Simulation summary

| Compound | Space group | Functional | Remark | Result |
|---|---|---|---|---|
| AlOBr | P2_1/c | r2SCAN+D4 | - | volume of the unit cell 254.9 Å³; number of atoms in the cell 12 |
| Fe2Al3 | I4/mmm | rev-vdW-DF2 | - | volume of the unit cell 122.6 Å³; number of formula units Z 2 |
| L12 MnNi3 | Pm-3m | PET-OMat-S (machine-learned potential) | - | volume of the unit cell (4 atoms) 44.99 Å³; volume per atom 11.25 Å³ |
| NiMnFeCa4C5 | Cm | r2SCAN meta-GGA | doubtful | volume of the unit cell 392.4 Å³; number of atoms in the cell 24 |
| Ga4CoRhSc2 | Amm2 | MACE-MPA-0 (machine-learned potential) | - | volume of the unit cell 257.6 Å³; number of atoms in the cell 16 |
| AgCuZnSiTe4 | I-4 | HSE06 hybrid DFT | - | volume of the unit cell (16 atoms) 455.2 Å³; volume per atom 28.45 Å³ |
| YRh2Sn | P63/mmc | r2SCAN+D3(BJ) | - | volume of the unit cell (8 atoms) 152.3 Å³ |
| VN | I4/mmm | r2SCANh | - | volume of the unit cell (4 atoms) 36.52 Å³; volume per atom 9.130 Å³ |
| Bi2Sr2O2Se3 | C2/m | r2SCAN+rVV10 | - | volume of the unit cell (18 atoms) 436.5 Å³ |
| Al2InGaO6 | P-3m1 | DFT (PBEsol) | - | volume of the unit cell (10 atoms) 102.4 Å³ |
| AlZr3Se | Cmcm | HSEsol | - | volume of the unit cell (Z = 4) 416.5 Å³ |
| WB2O6 | Pmn21 | r2SCAN meta-GGA | - | volume of the unit cell 219.1 Å³; number of formula units Z 2 |
| monoclinic KClO3 | P21/m | DFT-LDA | - | volume of the unit cell 153.9 Å³; number of atoms in the cell 10 |
| rhombohedral As | - | PBE+D3(BJ) | - | volume of the unit cell (hexagonal axes) 125.4 Å³; number of atoms in the cell 6 |
| ZnY3 | Cmmm | HSE06 hybrid DFT | - | volume of the unit cell (Z = 2) 230.3 Å³ |
| Ge4Te7Se | P3m1 | r2SCAN meta-GGA | - | volume of the unit cell (12 atoms) 324.3 Å³ |
| Na2PdCr2O8 | P-1 | r2SCAN meta-GGA | - | volume of the unit cell 177.5 Å³; number of atoms in the cell 13; volume per atom 13.65 Å³ |
| InOsHf2 | P4/mmm | PET-OMat-S (machine-learned potential) | - | volume of the unit cell (4 atoms) 79.51 Å³ |
| Al3InO6 | Cm | DFT (PBEsol) | - | volume of the unit cell 213.7 Å³; number of atoms in the cell 20; volume per atom 10.68 Å³ |
| GdOF | Cmme | PET-OMat-S (machine-learned potential) | - | volume of the unit cell (12 atoms) 150.8 Å³; volume per atom 12.56 Å³ |
| AlBiBa2O6 | Fm-3m | r2SCAN meta-GGA | - | volume of the unit cell 536.8 Å³; number of formula units Z 4 |
| Fe4CoBi2 | I4/mcm | r2SCAN meta-GGA | - | volume of the unit cell 483.8 Å³; number of atoms in the cell 28; volume per atom 17.28 Å³ |
| SnSi3O8 | C2 | SevenNet-0 (machine-learned potential) | - | volume of the unit cell 397.1 Å³; number of atoms in the cell 24; volume per atom 16.55 Å³ |
| In3CuSb3 | Fmm2 | DFT (PBEsol) | - | volume of the unit cell (28 atoms) 661.9 Å³ |